Computed values

r²SCAN+rVV10 predicts that Ta2NiS5 (Cmcm) has an energy above hull of 1 meV/atom, a cohesive energy of 5.69 eV/atom, a states at Fermi level of 0.10 per eV per atom, an unenhanced Sommerfeld coefficient of 1.92 mJ/(mol K²), a density of 6.12 g/cm³ and a formation energy with spin-orbit coupling of -1.061 eV/atom. DFT-r2SCAN gives Mg<sub>2</sub>PdAu<sub>8</sub> (C2/m) an energy above hull of 6 meV/atom, a cohesive energy of 3.52 eV/atom, a states at Fermi level of 0.26 per eV per atom, an unenhanced Sommerfeld coefficient of 6.7 mJ/(mol K²), a density of 15.28 g/cm³ and a formation energy with spin-orbit coupling of -0.346 eV/atom. PBEsol+DMFT gives HfNbTa<sub>2</sub>C<sub>4</sub> (P2/m) an electronic heat capacity coefficient γ of 5.888 mJ/(mol K²). DFT-r2SCAN predicts that PtAu<sub>3</sub> (R-3m) has an energy above hull of 10 meV/atom, a cohesive energy of 3.98 eV/atom, a states at Fermi level of 0.37 per eV per atom, an unenhanced Sommerfeld coefficient of 3.48 mJ/(mol K²), a density of 19.33 g/cm³ and a formation energy with spin-orbit coupling of 0.008 eV/atom. DFT-r2SCAN predicts that L12 VRh<sub>3</sub> has a vibrational entropy (50 K) of 6.8 J/(mol K), a vibrational entropy (100 K) of 34.0 J/(mol K), a vibrational entropy (200 K) of 86.0 J/(mol K), a vibrational entropy (298 K) of 122.0 J/(mol K), a vibrational entropy (600 K) of 189.6 J/(mol K) and a vibrational entropy (1000 K) of 240.0 J/(mol K). DFT-r2SCAN gives YAu2In (P63/mmc) an energy above hull of 0.0 meV/atom, a cohesive energy of 4.11 eV/atom, a states at Fermi level of 0.46 per eV per atom, an unenhanced Sommerfeld coefficient of 4.40 mJ/(mol K²), a density of 11.42 g/cm³ and a formation energy with spin-orbit coupling of -0.792 eV/atom. DFT-r2SCAN predicts that B2Co5Mg2Zn (P4/mbm) has an energy above hull of 52 meV/atom, a cohesive energy of 4.19 eV/atom, a states at Fermi level of 0.39 per eV per atom, an unenhanced Sommerfeld coefficient of 9.1 mJ/(mol K²) and a density of 6.63 g/cm³. PBEsol+DMFT gives W<sub>2</sub>V<sub>2</sub>STe<sub>7</sub> (P3m1) ((0001)-plane biaxial strain: +1%) an electronic heat capacity coefficient γ of 40.08 mJ/(mol K²).